Simulation summary

Crystal	Symmetry	Method	Result	experiment
cubic perovskite CsHgF3	-	GW (G0W0 from PBE)	theoretical VBM–CBM gap 2.53 eV	-
Na5Li4Ta3S12	P2/c, No. 13	GW (G0W0 from r2SCAN)	theoretical VBM–CBM gap 3.01 eV	-
Fe7NiN2	Amm2, No. 38	r2SCAN meta-GGA	mass density 7.47 g/cm^3; energy above the lowest-energy combination of other phases 29 meV/atom; energy of cohesion 4.75 eV per atom; DOS at the Fermi level 0.56 per eV per atom	-
LaOsGe3	I4mm, No. 107	r2SCAN meta-GGA	magnetization M 0.00 μ_B/atom	-
Li3TlF6	P-3c1, No. 165	r2SCAN, of the electrons alone, at long wavelengths	refractive index n 1.534; refractive index anisotropy (Δn) 0.046	-
calcium monoaluminate	P2/m, No. 10	r2SCAN meta-GGA	mass density 3.48 g/cm^3; energy of cohesion 6.17 eV per atom	CaAl2O4 (P21/c): density = 2.98 g/cm³ (printed as relative density)
CsCrTe2	R-3m, No. 166	r2SCAN meta-GGA	conduction-band effective mass 0.78 m₀	-
LaIrI	P-3m1	r2SCAN+rVV10	formation energy from the elements -1.26 eV per atom	-
dolomite-type MgSn(BO3)2	-	r2SCAN meta-GGA	mass density 4.52 g/cm^3; energy above the lowest-energy combination of other phases -30 meV/atom; energy of cohesion 5.96 eV per atom	-
BaP2O5F2	C2, No. 5	r2SCAN, of the electrons alone, at long wavelengths	refractive index n 1.571; refractive index anisotropy (Δn) 0.067	-
Cs2S2O3·H2O	C2/m, No. 12	DD-r2SCANH with spin-orbit coupling	theoretical VBM–CBM gap 7.44 eV	-
AlZrO2N	P3m1	rev-vdW-DF2	magnetization M 0.00 μ_B/atom	-
SiB2N3	Imm2, No. 44	r2SCAN meta-GGA	magnetization M 0.00 μ_B/atom	-
Sr2MgZnSi2	Pmc2_1, No. 26	r2SCAN meta-GGA	mass density 3.56 g/cm^3; energy above the lowest-energy combination of other phases 71 meV/atom; energy of cohesion 3.11 eV per atom; DOS at the Fermi level 0.08 per eV per atom	-
γ-MoC	P-6m2	DFT (PBEsol)	elastic stiffness c13 178.8 GPa; elastic stiffness c33 898.2 GPa; elastic stiffness c44 274.7 GPa; Voigt-Reuss-Hill Poisson ratio ν_VRH 0.220; polycrystalline longitudinal sound velocity 9.014 km s⁻¹; polycrystalline transverse sound velocity 5.401 km s⁻¹	MoC (hexagonal): Poisson's ratio = 0.204
NaMg2As2H	P3m1, No. 156	DFT (PBE)	mass density 2.90 g/cm^3; energy above the lowest-energy combination of other phases 55 meV/atom; energy of cohesion 2.49 eV per atom	-